Si4TiV (#22) by optB88-vdW → unit cell volume (Z = 4) 326.7 Å³
CHfN4V4 (#160) by PBEsol → unit cell volume (hexagonal axes) 273.7 Å³, number of formula units Z 3